Computed values

Co4GaGe3 in R3 was studied in CHGNet 0.3.0 (machine-learned potential), where its unit-cell volume (hexagonal axes) equals 299.0 Å³ and its number of formula units Z equals 3.
Sn2SeTe in R-3m was studied in PBEsol, where its unit-cell volume (hexagonal axes) equals 341.5 Å³ and its number of formula units Z equals 3.
Within r²SCAN, La$_{3}$Cu$_{2}$Zn$_{2}$As$_{4}$ in #164 is found to have a unit-cell volume (11 atoms) of 237.5 Å³.
Within SevenNet-0 (machine-learned potential), Hf$_{2}$ZrO$_{6}$ in #71 is found to have a unit-cell volume (18 atoms) of 198.9 Å³ and a volume per atom of 11.05 Å³.
Within HISS+SOC, La$_{2}$PtCuGe$_{2}$ in #187 is found to have a unit-cell volume (Z = 1) of 135.9 Å³.
Within r²SCAN, Sc$_{4}$ZrN$_{2}$ in #194 is found to have a unit-cell volume (14 atoms) of 239.3 Å³.
MnNiP in #129 was studied in PET-OMat-S (machine-learned potential), where its unit-cell volume (6 atoms) equals 68.53 Å³.
ferrous molybdate (FeMoO4) in P21212, no. 18 was studied in r2SCAN+U, where its unit-cell volume (12 atoms) equals 129.7 Å³ and its volume per atom equals 10.81 Å³.